r²SCAN gives CaMgO2 (calcium magnesium oxide) (space group Pmmn, No. 59) a mean Ca Bader volume of 10.9 Å^3, a mean Mg Bader volume of 4.9 Å^3 and a mean O Bader volume of 15.2 Å^3.
r2SCAN+rVV10 gives Sc2SnTe4 (space group C2/m, No. 12) a mean Sc Bader volume of 11.9 Å^3, a mean Sn Bader volume of 25.6 Å^3 and a mean Te Bader volume of 43.2 Å^3.
r²SCAN gives IrPdRh6 (space group P4/mmm, No. 123) a mean Rh Bader volume of 13.7 Å^3, a mean Ir Bader volume of 15.0 Å^3 and a mean Pd Bader volume of 14.1 Å^3.
r²SCAN predicts that Zr6Ir5Cu (space group Immm) has a mean Zr Bader volume of 13.0 Å^3, a mean Ir Bader volume of 23.6 Å^3 and a mean Cu Bader volume of 16.4 Å^3.
r²SCAN predicts that LaO4Pd2 (space group I41/a, No. 88) has a mean La Bader volume of 17.3 Å^3, a mean Pd Bader volume of 14.0 Å^3 and a mean O Bader volume of 11.4 Å^3.
r2SCAN+U predicts that Na3Co(AsO4)(CO3) (space group P21) has a mean Na Bader volume of 8.5 Å^3, a mean Co Bader volume of 9.9 Å^3, a mean C Bader volume of 3.5 Å^3, a mean As Bader volume of 7.7 Å^3 and a mean O Bader volume of 15.8 Å^3.
r²SCAN gives Mg3PtY3Zn2 (space group P-62m, No. 189) a mean Y Bader volume of 18.3 Å^3, a mean Mg Bader volume of 8.3 Å^3, a mean Pt Bader volume of 46.3 Å^3 and a mean Zn Bader volume of 37.5 Å^3.
r2SCAN+U predicts that Na2O6TaU (space group P4mm, No. 99) has a mean Na Bader volume of 9.6 Å^3, a mean U Bader volume of 15.3 Å^3, a mean Ta Bader volume of 9.5 Å^3 and a mean O Bader volume of 16.2 Å^3.
r2SCAN+U predicts that Ba4NiOs2O12 (space group R-3m) has a mean Ba Bader volume of 21.2 Å^3, a mean Ni Bader volume of 8.8 Å^3, a mean Os Bader volume of 9.3 Å^3 and a mean O Bader volume of 12.2 Å^3.
r2SCAN+rVV10 predicts that RuBrCl5 (space group C2/c) has a mean Ru Bader volume of 12.6 Å^3, a mean Br Bader volume of 31.9 Å^3 and a mean Cl Bader volume of 26.6 Å^3.
r²SCAN predicts that MnPd14In (space group P4/mmm) has a mean Mn Bader volume of 10.9 Å^3, a mean Pd Bader volume of 15.6 Å^3 and a mean In Bader volume of 13.9 Å^3.
r2SCAN+rVV10 gives Bi3La4Sb (space group P2/c, No. 13) a mean La Bader volume of 25.0 Å^3, a mean Bi Bader volume of 47.2 Å^3 and a mean Sb Bader volume of 46.0 Å^3.
r2SCAN+U predicts that Br6InLiNp (space group P-31c, No. 163) has a mean Li Bader volume of 4.0 Å^3, a mean In Bader volume of 32.1 Å^3, a mean Np Bader volume of 19.7 Å^3 and a mean Br Bader volume of 41.4 Å^3.
r²SCAN predicts that N2Np (space group Fm-3m, No. 225) has a mean Np Bader volume of 14.1 Å^3 and a mean N Bader volume of 10.9 Å^3.
r²SCAN predicts that CuNiSn2 (space group Pmma, No. 51) has a mean Ni Bader volume of 13.5 Å^3, a mean Cu Bader volume of 12.8 Å^3 and a mean Sn Bader volume of 23.1 Å^3.
r2SCAN+rVV10 gives BaPbSe4Sn2 (space group P2/m, No. 10) a mean Ba Bader volume of 26.6 Å^3, a mean Pb Bader volume of 27.3 Å^3, a mean Sn Bader volume of 24.5 Å^3 and a mean Se Bader volume of 33.8 Å^3.